Simulation summary

Crystal & Space group & Theory & Result & measured \\
\hline
SiH2Cl2 & Cmcm & r²SCAN+D4 & density 1.60 g/cm³; energy above competing phases 1 meV/atom & - \\
TlAl2PS6 & I4/mcm & r²SCAN+rVV10 & density 2.98 g/cm³; energy above competing phases 63 meV/atom; cohesive energy 3.96 eV/atom & - \\
Y6CoBi2 & P-62m & DFT (LDA) & density 7.23 g/cm³; states at Fermi level 1.36 per eV per atom & - \\
V5O4H(OH) & Cm & r²SCAN+U+rVV10 & density 4.74 g/cm³ & - \\
Cs4SnO4 & C2/c & DFT-PBE & density 4.80 g/cm³; energy above competing phases -86 meV/atom; cohesive energy 3.50 eV/atom & - \\
LiRaPo3 & Cmcm & r²SCAN+rVV10 & density 7.97 g/cm³; energy above competing phases 29 meV/atom; cohesive energy 3.11 eV/atom; states at Fermi level 0.15 per eV per atom & - \\
CeMn2B6 & Immm & DFT-PBE & density 6.38 g/cm³; energy above competing phases -50 meV/atom; cohesive energy 6.13 eV/atom; states at Fermi level 0.36 per eV per atom & - \\
K3P4F3 & P2/m & r²SCAN+rVV10 & density 2.79 g/cm³; cohesive energy 3.67 eV/atom & - \\
TaNbS5 & Pmm2 & DFT-PBE & density 4.498 g/cm³; mean distance to the nearest neighbour 2.353 Å; lattice constant a 4.698 Å; lattice constant b 8.978 Å; lattice constant c 7.601 Å; mean distance from the S site to its first shell of neighbours 2.431 Å & - \\
KNa2Ni3O6 & C2/m & r²SCAN+U & density 4.66 g/cm³; energy above competing phases 44 meV/atom & - \\
Zn3MnO4 & P3m1 & r²SCAN+U+rVV10 & density 5.43 g/cm³; energy above competing phases 16 meV/atom & - \\
Li2AgF4 & P21/c & DFT (r2SCAN) & density 4.20 g/cm³; cohesive energy 3.68 eV/atom & - \\
full-Heusler Ni2HfSn & Fm-3m & DFT-PBE & density 11.08 g/cm³; energy above competing phases 51 meV/atom; cohesive energy 5.25 eV/atom; states at Fermi level 0.52 per eV per atom & density = 11.35 g/cm³ (AlCu2Mn type, powder, X-ray density) \\
Ti5CuP2 & C2 & DFT (r2SCAN) & density 5.16 g/cm³; cohesive energy 5.00 eV/atom; states at Fermi level 0.652 per eV per atom & - \\
SnPb2S2Se & I4/mmm & DFT (r2SCAN) & density 6.969 g/cm³; mean distance to the nearest neighbour 2.966 Å; lattice constant a 4.235 Å; lattice constant c 17.97 Å; mean distance from the Sn site to its 6 nearest neighbours 2.975 Å & - \\
CaAuSb & P63mc & r²SCAN+rVV10 & density 8.15 g/cm³; energy above competing phases -112 meV/atom; cohesive energy 3.85 eV/atom; states at Fermi level 0.02 per eV per atom & - \\